First-principles data

Stillinger-Weber (force field) run on Cd2HgS2Te (P3m1) finished: unit-cell volume (Z = 1) = 166.0 Å³
LDA+SOC run on antifluorite lithium selenide finished: unit-cell volume = 202.6 Å³, number of atoms in the cell = 12
DFT-r2SCAN run on Ca3IrAl3Si2 (P-62m) finished: unit-cell volume (Z = 1) = 178.1 Å³, volume per atom = 19.79 Å³
DFT-r2SCAN run on HoRu3C (Pm-3m) finished: unit-cell volume = 70.10 Å³, number of formula units Z = 1
r2SCAN+D3(BJ) run on AlP (P-6m2) finished: unit-cell volume (2 atoms) = 32.75 Å³
DFT-PBE run on TbNiGa (Pnma) finished: unit-cell volume (Z = 4) = 218.5 Å³
DFT-HSE06 run on zirconium monotelluride (P4/nmm) finished: unit-cell volume (4 atoms) = 101.3 Å³, volume per atom = 25.31 Å³
PET-MAD-S 1.6 (machine-learned potential) run on Si2CGe (Pmc21) finished: unit-cell volume = 118.7 Å³, number of atoms in the cell = 8
DFT (LDA) run on fcc titanium finished: unit-cell volume (4 atoms) = 64.03 Å³
DFT-PBEsol run on LaNiAl (C2/m) finished: unit-cell volume = 241.9 Å³, number of atoms in the cell = 12
DFT-r2SCAN run on TaPtGe (P21/m) finished: unit-cell volume = 97.08 Å³, number of atoms in the cell = 6, volume per atom = 16.18 Å³
revPBE run on PdTi3Ge2Si2 (Pm) finished: unit-cell volume (8 atoms) = 133.5 Å³, volume per atom = 16.68 Å³
DFT-PBEsol run on La2MgIrO6 (P21/c) finished: unit-cell volume = 244.4 Å³, number of atoms in the cell = 20
DFT-HSE06 run on IrPt2Cu (Pmmm) finished: unit-cell volume (Z = 1) = 56.45 Å³
DFT-PBE run on Pd2Al (Pnma) finished: unit-cell volume (12 atoms) = 176.6 Å³
DFT-PBE run on Tm2SmNi4Ga4 (Immm) finished: unit-cell volume = 377.1 Å³, number of atoms in the cell = 22, volume per atom = 17.14 Å³